r2SCAN+D3(BJ) gives ScSiSe3 (R-3) a calculated E_g^dir of 1.589 eV.